DFT results

When trigonal InSb3N2As2 (space group P3m1) is calculated with DFT-r2SCAN, the volume is 26.9 Å³ per atom.

We ran DFT-r2SCAN on rhombohedral PdCoGe4 (space group R-3m) and found that its volume is 16.3 Å³ per atom.